Calculated properties

When La2YCo2 [C2/c] is calculated with r2SCAN, the principal component of the electric field gradient at the cobalt site is 5.41 ×10²¹ V/m², the EFG asymmetry parameter η at the Co site is 0.53, the magnitude of CQ(Co) is 55.0 MHz and the highest Co NQR frequency is 11.4 MHz.
We ran r2SCAN on Zr2FeSi [Amm2] and found that its principal component of the electric field gradient at the iron site is 4.58 ×10²¹ V/m², its EFG asymmetry parameter η at the Fe site is 0.80, its principal component of the electric field gradient at the silicon site is 0.76 ×10²¹ V/m² and its EFG asymmetry parameter η at the Si site is 0.50.
We ran r2SCAN on LaCoRhP2 [I-4m2, #119] and found that its principal component of the electric field gradient at the lanthanum site is -1.31 ×10²¹ V/m², its EFG asymmetry parameter η at the La site is 0.06, its magnitude of CQ(La) is 6.50 MHz, its highest La NQR frequency is 1.39 MHz, its principal component of the electric field gradient at the cobalt site is 0.54 ×10²¹ V/m² and its EFG asymmetry parameter η at the Co site is 0.03.
We ran r2SCAN+U+rVV10 on Co2PdBr6 [C2/c] and found that its principal component of the electric field gradient at the cobalt site is 2.50 ×10²¹ V/m², its EFG asymmetry parameter η at the Co site is 0.61, its magnitude of CQ(Co) is 25.4 MHz and its highest Co NQR frequency is 5.23 MHz.
We ran r2SCAN+rVV10 on KTl3Cl4 [Cmmm, #65] and found that its principal component of the electric field gradient at the potassium site is 0.08 ×10²¹ V/m², its EFG asymmetry parameter η at the K site is 0.50, its magnitude of CQ(K) is 0.117 MHz and its highest K NQR frequency is 0.061 MHz.
When MnFe2Rh3 [P4/mmm] is calculated with r2SCAN, the principal component of the electric field gradient at the manganese site is -0.03 ×10²¹ V/m², the principal component of the electric field gradient at the iron site is 0.17 ×10²¹ V/m² and the EFG asymmetry parameter η at the Fe site is 0.00.
We ran r2SCAN on SmPS4 [I41/acd, #142] and found that its principal component of the electric field gradient at the phosphorus site is 0.35 ×10²¹ V/m² and its EFG asymmetry parameter η at the P site is 0.95.
When Ag2HgTeBr2 [Cmc21, #36] is calculated with r2SCAN+rVV10, the principal component of the electric field gradient at the silver site is 7.54 ×10²¹ V/m², the principal component of the electric field gradient at the tellurium site is -37.3 ×10²¹ V/m², the EFG asymmetry parameter η at the Te site is 0.28, the principal component of the electric field gradient at the bromine site is 6.58 ×10²¹ V/m² and the EFG asymmetry parameter η at the Br site is 0.80.
We ran r2SCAN on MgVPd4 [P4/mmm] and found that its principal component of the electric field gradient at the magnesium site is -0.70 ×10²¹ V/m², its EFG asymmetry parameter η at the Mg site is 0.01, its magnitude of CQ(Mg) is 3.37 MHz, its highest Mg NQR frequency is 1.01 MHz, its principal component of the electric field gradient at the vanadium site is 2.82 ×10²¹ V/m² and its EFG asymmetry parameter η at the V site is 0.55.
When TiTaGaC [P63mc, #186] is calculated with r2SCAN, the principal component of the electric field gradient at the carbon site is 0.22 ×10²¹ V/m² and the EFG asymmetry parameter η at the C site is 0.00.
We ran r2SCAN on La2Rh4SnP3 [P-4m2, #115] and found that its principal component of the electric field gradient at the lanthanum site is 6.40 ×10²¹ V/m², its EFG asymmetry parameter η at the La site is 0.96, its magnitude of CQ(La) is 31.9 MHz, its highest La NQR frequency is 6.16 MHz, its principal component of the electric field gradient at the tin site is -21.8 ×10²¹ V/m² and its EFG asymmetry parameter η at the Sn site is 0.00.
When potassium gallium hydride [Pnma, #62] is calculated with r2SCAN, the principal component of the electric field gradient at the potassium site is -0.54 ×10²¹ V/m², the EFG asymmetry parameter η at the K site is 0.40, the magnitude of CQ(K) is 0.788 MHz, the highest K NQR frequency is 0.404 MHz, the principal component of the electric field gradient at the gallium site is -1.73 ×10²¹ V/m² and the EFG asymmetry parameter η at the Ga site is 0.40.
When CsRu(SO4)2 [R-3, #148] is calculated with r2SCAN, the principal component of the electric field gradient at the cesium site is 4.57 ×10²¹ V/m², the EFG asymmetry parameter η at the Cs site is 0.00, the magnitude of CQ(Cs) is 0.379 MHz, the highest Cs NQR frequency is 0.081 MHz, the principal component of the electric field gradient at the ruthenium site is 17.6 ×10²¹ V/m² and the EFG asymmetry parameter η at the Ru site is 0.00.
When YNbPt6 [P4/mmm, #123] is calculated with r2SCAN, the principal component of the electric field gradient at the yttrium site is 1.25 ×10²¹ V/m², the EFG asymmetry parameter η at the Y site is 0.00, the principal component of the electric field gradient at the niobium site is -0.76 ×10²¹ V/m², the EFG asymmetry parameter η at the Nb site is 0.00, the magnitude of CQ(Nb) is 5.92 MHz and the highest Nb NQR frequency is 0.987 MHz.
When La2AgIn3 [P3m1, #156] is calculated with r2SCAN, the principal component of the electric field gradient at the silver site is 6.99 ×10²¹ V/m² and the EFG asymmetry parameter η at the Ag site is 0.00.
We ran r2SCAN+rVV10 on K3OCl [Pnma, #62] and found that its principal component of the electric field gradient at the oxygen site is -0.73 ×10²¹ V/m², its EFG asymmetry parameter η at the O site is 0.92, its magnitude of CQ(O) is 0.451 MHz, its highest O NQR frequency is 0.121 MHz, its principal component of the electric field gradient at the chlorine site is -0.33 ×10²¹ V/m² and its EFG asymmetry parameter η at the Cl site is 0.09.